Within r²SCAN+D3(BJ), C<sub>6</sub>H<sub>12</sub>Se<sub>2</sub> in P-1 is found to have a unit cell volume (Z = 2) of 414.7 Å³.